formula; symmetry; theory; result
Y6Pd13Al4; Im-3m; r2SCAN; "interband ε2 (3 eV) 13; interband ε2 (5 eV) 6.2"
LaY2As3; P-3m1; r2SCAN+rVV10; "interband ε2 (3 eV) 9.2; interband ε2 (5 eV) 9.6"
LaRh4Bi12; Im-3; r2SCAN+rVV10; "interband ε2 (3 eV) 16; interband ε2 (5 eV) 6.6"
Fe2RhO6; P4_2/mnm; r2SCAN+U; "interband ε2 (0.5 eV) 31; interband ε2 (0.75 eV) 19; interband ε2 (1 eV) 15; interband ε2 (1.25 eV) 13; interband ε2 (1.5 eV) 11; interband ε2 (2 eV) 10"